First-principles data

We ran DFT-r2SCAN on monoclinic Ag₃GeSe₂S₂ (#5) and found that its molar heat capacity at constant volume at 50 K is 84.0 J/(mol K), its molar heat capacity at constant volume at 100 K is 136.8 J/(mol K), its molar heat capacity at constant volume at 200 K is 176.8 J/(mol K), its molar heat capacity at constant volume at 298 K is 188.8 J/(mol K), its molar heat capacity at constant volume at 600 K is 196.8 J/(mol K) and its molar heat capacity at constant volume at 1000 K is 198.4 J/(mol K).

We ran r2SCAN+rVV10 on MgZrCl6 (P-31c) and found that its molar heat capacity at constant volume at 50 K is 57.6 J/(mol K), its molar heat capacity at constant volume at 100 K is 116.8 J/(mol K), its molar heat capacity at constant volume at 200 K is 168.0 J/(mol K), its molar heat capacity at constant volume at 298 K is 184.0 J/(mol K), its molar heat capacity at constant volume at 600 K is 195.2 J/(mol K) and its molar heat capacity at constant volume at 1000 K is 198.4 J/(mol K).

When NASICON-type KSn₂(PO₄)₃ is calculated with DFT-r2SCAN, the molar heat capacity at constant volume at 50 K is 52 J/(mol K), the molar heat capacity at constant volume at 100 K is 128 J/(mol K), the molar heat capacity at constant volume at 200 K is 232 J/(mol K), the molar heat capacity at constant volume at 298 K is 295 J/(mol K), the molar heat capacity at constant volume at 600 K is 387 J/(mol K) and the molar heat capacity at constant volume at 1000 K is 423 J/(mol K).

When monoclinic CuZn(SO₄)₂ (#14) is calculated with DFT-r2SCAN, the molar heat capacity at constant volume at 50 K is 35 J/(mol K), the molar heat capacity at constant volume at 100 K is 89 J/(mol K), the molar heat capacity at constant volume at 200 K is 155 J/(mol K), the molar heat capacity at constant volume at 298 K is 196 J/(mol K), the molar heat capacity at constant volume at 600 K is 257 J/(mol K) and the molar heat capacity at constant volume at 1000 K is 282 J/(mol K).

We ran r2SCAN+rVV10 on rhombohedral Cs₃Er₂Br₉ (#167) and found that its molar heat capacity at constant volume at 50 K is 220 J/(mol K), its molar heat capacity at constant volume at 100 K is 298 J/(mol K), its molar heat capacity at constant volume at 200 K is 335 J/(mol K), its molar heat capacity at constant volume at 298 K is 342 J/(mol K), its molar heat capacity at constant volume at 600 K is 347 J/(mol K) and its molar heat capacity at constant volume at 1000 K is 349 J/(mol K).

When AlTa3(PO4)6 (R3) is calculated with DFT-r2SCAN, the molar heat capacity at constant volume at 50 K is 85 J/(mol K), the molar heat capacity at constant volume at 100 K is 211 J/(mol K), the molar heat capacity at constant volume at 200 K is 411 J/(mol K), the molar heat capacity at constant volume at 298 K is 537 J/(mol K), the molar heat capacity at constant volume at 600 K is 721 J/(mol K) and the molar heat capacity at constant volume at 1000 K is 796 J/(mol K).

When Bi2(SeO3)3 (P21/c) is calculated with DFT-r2SCAN, the molar heat capacity at constant volume at 50 K is 77 J/(mol K), the molar heat capacity at constant volume at 100 K is 150 J/(mol K), the molar heat capacity at constant volume at 200 K is 230 J/(mol K), the molar heat capacity at constant volume at 298 K is 274 J/(mol K), the molar heat capacity at constant volume at 600 K is 325 J/(mol K) and the molar heat capacity at constant volume at 1000 K is 340 J/(mol K).

We ran r2SCAN+rVV10 on orthorhombic Rb₂SnAs₂ (#72) and found that its molar heat capacity at constant volume at 50 K is 69.5 J/(mol K), its molar heat capacity at constant volume at 100 K is 101.0 J/(mol K), its molar heat capacity at constant volume at 200 K is 117.5 J/(mol K), its molar heat capacity at constant volume at 298 K is 121.0 J/(mol K), its molar heat capacity at constant volume at 600 K is 124.0 J/(mol K) and its molar heat capacity at constant volume at 1000 K is 124.5 J/(mol K).

We ran r2SCAN+U+rVV10 on orthorhombic VOBr (#59) and found that its molar heat capacity at constant volume at 50 K is 14.7 J/(mol K), its molar heat capacity at constant volume at 100 K is 31.8 J/(mol K), its molar heat capacity at constant volume at 200 K is 53.1 J/(mol K), its molar heat capacity at constant volume at 298 K is 62.7 J/(mol K), its molar heat capacity at constant volume at 600 K is 71.1 J/(mol K) and its molar heat capacity at constant volume at 1000 K is 73.5 J/(mol K).

We ran r2SCAN+rVV10 on monoclinic CdZnSe₂ (#8) and found that its molar heat capacity at constant volume at 50 K is 38.4 J/(mol K), its molar heat capacity at constant volume at 100 K is 70.4 J/(mol K), its molar heat capacity at constant volume at 200 K is 90.4 J/(mol K), its molar heat capacity at constant volume at 298 K is 95.2 J/(mol K), its molar heat capacity at constant volume at 600 K is 98.8 J/(mol K) and its molar heat capacity at constant volume at 1000 K is 99.2 J/(mol K).

When triclinic Cu₂C₃S₃ (#2) is calculated with DFT-r2SCAN, the molar heat capacity at constant volume at 50 K is 35.2 J/(mol K), the molar heat capacity at constant volume at 100 K is 70.4 J/(mol K), the molar heat capacity at constant volume at 200 K is 114.4 J/(mol K), the molar heat capacity at constant volume at 298 K is 138.4 J/(mol K), the molar heat capacity at constant volume at 600 K is 172.8 J/(mol K) and the molar heat capacity at constant volume at 1000 K is 188.0 J/(mol K).

We ran r2SCAN+rVV10 on orthorhombic Sr(OH)₂·H₂O (#26) and found that its molar heat capacity at constant volume at 50 K is 18.4 J/(mol K), its molar heat capacity at constant volume at 100 K is 50.4 J/(mol K), its molar heat capacity at constant volume at 200 K is 90.4 J/(mol K), its molar heat capacity at constant volume at 298 K is 112.8 J/(mol K), its molar heat capacity at constant volume at 600 K is 144.8 J/(mol K) and its molar heat capacity at constant volume at 1000 K is 162.4 J/(mol K).

When tetragonal PtS (#131) is calculated with DFT-r2SCAN, the molar heat capacity at constant volume at 50 K is 12.0 J/(mol K), the molar heat capacity at constant volume at 100 K is 23.2 J/(mol K), the molar heat capacity at constant volume at 200 K is 37.2 J/(mol K), the molar heat capacity at constant volume at 298 K is 43.2 J/(mol K), the molar heat capacity at constant volume at 600 K is 48.0 J/(mol K) and the molar heat capacity at constant volume at 1000 K is 49.2 J/(mol K). As measured, it has a heat capacity of 43.4 J/(mol K) (cooperite (B17), 298 K).

We ran DFT-r2SCAN on rhombohedral Cs₂B₁₂Cl₁₂ (#148) and found that its molar heat capacity at constant volume at 50 K is 148 J/(mol K), its molar heat capacity at constant volume at 100 K is 247 J/(mol K), its molar heat capacity at constant volume at 200 K is 359 J/(mol K), its molar heat capacity at constant volume at 298 K is 445 J/(mol K), its molar heat capacity at constant volume at 600 K is 569 J/(mol K) and its molar heat capacity at constant volume at 1000 K is 616 J/(mol K).

When trigonal AlSnO₃ (#162) is calculated with DFT-r2SCAN, the molar heat capacity at constant volume at 50 K is 11.0 J/(mol K), the molar heat capacity at constant volume at 100 K is 30.5 J/(mol K), the molar heat capacity at constant volume at 200 K is 65.5 J/(mol K), the molar heat capacity at constant volume at 298 K is 88.0 J/(mol K), the molar heat capacity at constant volume at 600 K is 113.0 J/(mol K) and the molar heat capacity at constant volume at 1000 K is 120.0 J/(mol K).

When trigonal Ba₂H₃I (#164) is calculated with DFT-r2SCAN, the molar heat capacity at constant volume at 50 K is 51.0 J/(mol K), the molar heat capacity at constant volume at 100 K is 68.4 J/(mol K), the molar heat capacity at constant volume at 200 K is 87.0 J/(mol K), the molar heat capacity at constant volume at 298 K is 105.0 J/(mol K), the molar heat capacity at constant volume at 600 K is 133.2 J/(mol K) and the molar heat capacity at constant volume at 1000 K is 142.8 J/(mol K).

We ran DFT-r2SCAN on InAl3P4 (P-43m) and found that its molar heat capacity at constant volume at 50 K is 29.6 J/(mol K), its molar heat capacity at constant volume at 100 K is 74.4 J/(mol K), its molar heat capacity at constant volume at 200 K is 140.0 J/(mol K), its molar heat capacity at constant volume at 298 K is 168.0 J/(mol K), its molar heat capacity at constant volume at 600 K is 190.4 J/(mol K) and its molar heat capacity at constant volume at 1000 K is 196.0 J/(mol K).

We ran DFT-r2SCAN on Ba4LuRe2O12 (R-3m) and found that its molar heat capacity at constant volume at 50 K is 103 J/(mol K), its molar heat capacity at constant volume at 100 K is 209 J/(mol K), its molar heat capacity at constant volume at 200 K is 329 J/(mol K), its molar heat capacity at constant volume at 298 K is 388 J/(mol K), its molar heat capacity at constant volume at 600 K is 448 J/(mol K) and its molar heat capacity at constant volume at 1000 K is 464 J/(mol K).

When Sc3SnC (Pm-3m) is calculated with DFT-r2SCAN, the molar heat capacity at constant volume at 50 K is 21.0 J/(mol K), the molar heat capacity at constant volume at 100 K is 57.5 J/(mol K), the molar heat capacity at constant volume at 200 K is 93.5 J/(mol K), the molar heat capacity at constant volume at 298 K is 107.5 J/(mol K), the molar heat capacity at constant volume at 600 K is 120.0 J/(mol K) and the molar heat capacity at constant volume at 1000 K is 123.0 J/(mol K).

We ran r2SCAN+rVV10 on monoclinic BiS₂ (#12) and found that its molar heat capacity at constant volume at 50 K is 25.5 J/(mol K), its molar heat capacity at constant volume at 100 K is 46.8 J/(mol K), its molar heat capacity at constant volume at 200 K is 63.9 J/(mol K), its molar heat capacity at constant volume at 298 K is 69.3 J/(mol K), its molar heat capacity at constant volume at 600 K is 73.5 J/(mol K) and its molar heat capacity at constant volume at 1000 K is 74.4 J/(mol K).

We ran DFT-r2SCAN on orthorhombic BiAl₂SbO₈ (#65) and found that its molar heat capacity at constant volume at 50 K is 19 J/(mol K), its molar heat capacity at constant volume at 100 K is 65 J/(mol K), its molar heat capacity at constant volume at 200 K is 156 J/(mol K), its molar heat capacity at constant volume at 298 K is 211 J/(mol K), its molar heat capacity at constant volume at 600 K is 271 J/(mol K) and its molar heat capacity at constant volume at 1000 K is 289 J/(mol K).

We ran DFT-r2SCAN on Sr3(BO3)P (P63/mmc) and found that its molar heat capacity at constant volume at 50 K is 39.2 J/(mol K), its molar heat capacity at constant volume at 100 K is 92.0 J/(mol K), its molar heat capacity at constant volume at 200 K is 136.0 J/(mol K), its molar heat capacity at constant volume at 298 K is 155.2 J/(mol K), its molar heat capacity at constant volume at 600 K is 181.6 J/(mol K) and its molar heat capacity at constant volume at 1000 K is 192.0 J/(mol K).

We ran r2SCAN+rVV10 on triclinic MnC₁₀O₂N₈H₈ (#2) and found that its molar heat capacity at constant volume at 50 K is 72 J/(mol K), its molar heat capacity at constant volume at 100 K is 160 J/(mol K), its molar heat capacity at constant volume at 200 K is 264 J/(mol K), its molar heat capacity at constant volume at 298 K is 339 J/(mol K), its molar heat capacity at constant volume at 600 K is 493 J/(mol K) and its molar heat capacity at constant volume at 1000 K is 592 J/(mol K).

When MnCr2Se2S2 (F-43m) is calculated with DFT-r2SCAN, the molar heat capacity at constant volume at 50 K is 32.9 J/(mol K), the molar heat capacity at constant volume at 100 K is 89.6 J/(mol K), the molar heat capacity at constant volume at 200 K is 142.8 J/(mol K), the molar heat capacity at constant volume at 298 K is 158.9 J/(mol K), the molar heat capacity at constant volume at 600 K is 170.8 J/(mol K) and the molar heat capacity at constant volume at 1000 K is 172.9 J/(mol K).